Calculated properties

Mg$_{4}$ZnSSe$_{4}$ (space group P1)
functional: hybrid DFT (HSE06)
unit-cell volume: 248.5 Å³
number of atoms in the cell: 10